DFT results

FeCaBa2O6 (Fm-3m)
functional: DFT-HSE06
calculated bandgap Eg for a single spin orientation: 3.05 eV

Nb3CaBa4O12 (Im-3m)
functional: DFT-HSE06
calculated bandgap Eg for a single spin orientation: 4.31 eV

Cr5O9 (P-1)
functional: DFT-HSE06
calculated bandgap Eg for a single spin orientation: 4.61 eV

Mn2K3Br8 (R-3m)
functional: DFT-HSE06
calculated bandgap Eg for a single spin orientation: 5.36 eV

Cu2ZnMnS4 (I-42m)
functional: DFT-HSE06
calculated bandgap Eg for a single spin orientation: 3.63 eV

UMn2Sr3O9 (P-3m1)
functional: DFT-HSE06
calculated bandgap Eg for a single spin orientation: 3.75 eV

Rh2MnO6 (P4_2/mnm)
functional: DFT-HSE06
calculated bandgap Eg for a single spin orientation: 2.21 eV

TaLi4O5 (I4/m)
functional: DFT-HSE06
calculated bandgap Eg for a single spin orientation: 5.81 eV

Rb2Cu3ZnF12 (R-3m)
functional: DFT-HSE06
calculated bandgap Eg for a single spin orientation: 1.95 eV

Cr4MgS8 (R-3m)
functional: DFT-HSE06
calculated bandgap Eg for a single spin orientation: 2.34 eV

Rb3Cs2F6 (C2/m)
functional: DFT-HSE06
calculated bandgap Eg for a single spin orientation: 8.04 eV

CuRuO3 (Im-3)
functional: DFT-HSE06
calculated bandgap Eg for a single spin orientation: 2.69 eV

Na2FeOsO6 (C2/m)
functional: DFT-HSE06
calculated bandgap Eg for a single spin orientation: 2.30 eV

Mn3FeS6 (R-3)
functional: DFT-HSE06
calculated bandgap Eg for a single spin orientation: 2.61 eV

NiO2F (C222_1)
functional: DFT-HSE06
calculated bandgap Eg for a single spin orientation: 4.33 eV

Sr2LaFe2O7 (I4/mmm)
functional: DFT-HSE06
calculated bandgap Eg for a single spin orientation: 2.75 eV

ReAg3Br6Cl2 (C2/m)
functional: DFT-HSE06
calculated bandgap Eg for a single spin orientation: 1.96 eV

NpCdRb2O6 (Fm-3m)
functional: DFT-HSE06
calculated bandgap Eg for a single spin orientation: 2.92 eV

MnLaO3 (P4/mbm)
functional: DFT-HSE06
calculated bandgap Eg for a single spin orientation: 4.86 eV

Ra2LuCmO6 (Fm-3m)
functional: DFT-HSE06
calculated bandgap Eg for a single spin orientation: 5.48 eV

rock-salt AmSe
functional: DFT-HSE06
calculated bandgap Eg for a single spin orientation: 3.01 eV